PbSnSSe [R3m] (at 1.5 GPa) was studied in DFT-PBEsol, where its volume equals 25.4 Å³/atom.
Within r2SCAN+rVV10, VTe [P4/nmm] (at 600 K) is found to have a lattice thermal conductivity of 4.2 W/(m K), an isotopically pure lattice thermal conductivity of 4.3 W/(m K), a lattice thermal conductivity in 100 nm grains of 3.2 W/(m K), a lattice thermal diffusivity of 2.6 mm²/s, an isochoric heat capacity of 1.60 MJ/(m³ K) and a heat capacity weighted anharmonic linewidth percent of frequency of 1.7.
Within DFT-PBEsol, In₃Al₃GaP₂As₅ [Cm] is found to have a longitudinal speed of sound in a polycrystal of 5.011 km/s, a transverse speed of sound in a polycrystal of 2.790 km/s, an elastic Debye temperature of 319.9 K and a hole mass (harmonic mean over directions) of 0.163 m_e.
FeV(PO₄)₂F₂ [P-1] was studied in r2SCAN+U and HSE06, where its highest polar longitudinal frequency equals 1251 cm-1.
Electrons in SrPtGe3 [I4mm] was studied in HSE06+SOC, where its highest power factor over relaxation time (300 K) equals 0.79 ×10¹⁰ W/(m K² s), its highest power factor over relaxation time (600 K) equals 2.6 ×10¹⁰ W/(m K² s) and its highest power factor over relaxation time (900 K) equals 5.1 ×10¹⁰ W/(m K² s).
Within r2SCAN+rVV10 with the gap of HSE06, with independent particles, half-Heusler HoPtSb is found to have a film's extinction coefficient k at 193 nm of 2.17, a film's refractive index n at 193 nm of 2.28 and a thickness for an optical density of 3 at 193 nm of 48 nm.
Within DFT (r2SCAN), intermetallic YScMo₂ [P4mm] is found to have a nearest neighbours (Mo–Mo) of 2.67 Å, a nearest neighbours (Sc–Mo) of 2.89 Å and a nearest neighbours (Y–Mo) of 3.08 Å.
CaCu₂SiSe₄ [I-42m] was studied in PBEsol+U+D4, where its bulk modulus equals 48 GPa.
Within DFT-PBEsol, the Hg₂GeSiAs₄ (100) surface [I-4] is found to have a surface energy of 0.56 J/m2.
Within r2SCAN+rVV10, the (11-1) surface of InRe4C14O14I3 [C2/c] is found to have a surface energy of 0.11 J/m2.
intermetallic Y₃Mg₂Pd₂ [Cmmm] was studied in DFT (r2SCAN), where its magnetisation equals 0.023 T and its spin polarisation at Fermi level equals -2 %.
B substituting for Al (site 6 of 6) in Al6PAsSb4 [P1] (1 in 24) was studied in PET-OMat-S (machine-learned potential), where its substitution energy equals 2.21 eV.
Within DFT (r2SCAN), intermetallic SrAg₆In₂ [P4/mmm] is found to have a permittivity at 633 nm (ε1) of -15 and a permittivity at 633 nm (ε2) of 11.
Within DFT (r2SCAN), ZrP₂S₆ [P4₂/m] (at 600 K) is found to have a lattice thermal conductivity (a) of 1.0 W/(m K), a lattice thermal conductivity (b) of 1.0 W/(m K) and a lattice thermal conductivity (c) of 1.0 W/(m K).
N on O's site in Ba2(BO3)Br [P-3m1] (in the growth that favours it most) was studied in r2SCAN with HSE06 band edges, where its formation energy with Fermi level at valence band top (charge +1) equals 0.94 eV, its formation energy with Fermi level at valence band top (charge 0) equals 1.82 eV and its formation energy with Fermi level at valence band top (charge -1) equals 4.54 eV.
Sc₆C₂AsS₃ [C2/m] was studied in DFT (r2SCAN), where its unscreened plasma energy of free electrons equals 3.17 eV, its least unscreened plasma energy over polarisations equals 2.78 eV, its lowest plasmon equals 1.00 eV, its width of clear window above plasmon equals 0.09 eV, its sunlight absorbed by an opaque piece equals 65 % and its daylight through a 10 nm film equals 38 %.
K₂SeSO₈ [P1] was studied in DFT (LDA) (remark: doubtful: it includes the strain energy of another functional's geometry), where its energy of mixing from KSO4 and KSeO4 in the P-1 structure equals 2.901 meV/atom.
ZrNb₃S₈ (zirconium niobium sulfide) [P-3m1] was studied in r2SCAN+D3(BJ), where its lowest optical phonon at the zone centre (negative if imaginary) equals 104.0 cm⁻¹.
Within r2SCAN+rVV10 with HSE06 band edges, a Seᵢ center in CsAsSe₂ [Pbca] (in the growth that favours it most) (remark: further charges may be stable) is found to have a formation energy with Fermi level at valence band top (charge 0) of 0.79 eV and a formation energy with Fermi level at valence band top (charge -2) of 3.54 eV.
Within HSE06+SOC, YPd2Sb [Fm-3m] is found to have a undoped Seebeck coefficient (300 K) of -7 μV/K, a undoped Seebeck coefficient (600 K) of -13 μV/K and a undoped Seebeck coefficient (900 K) of -15 μV/K.
Within DFT (r2SCAN), Cs₃CaF₇ (cesium calcium fluoride) [Cm] is found to have a distance to the next valence band of its spin of 0.00 eV.
Within DFT (r2SCAN), Rb₂BaSnO₄ (rubidium barium tin oxide) [I-4] is found to have a field gradient Vzz (Ba) of 10.2 ×10²¹ V/m², a field gradient's asymmetry (Ba) of 0.00, a quadrupole coupling size (Ba) of 58.0 MHz, a highest NQR line (Ba) of 29.0 MHz, a field gradient Vzz (Sn) of 8.40 ×10²¹ V/m² and a field gradient's asymmetry (Sn) of 0.00.
Within DFT (r2SCAN), the (100) surface of MoO3 [Pna21] (ending in O over half a plane of O and Mo) is found to have a tensile surface stress averaged over directions of 1.0 N/m.
Within DFT (r2SCAN), Ca₄PSe₂Br [P2/m] is found to have a r2SCAN gap without the coupling of 1.19 eV.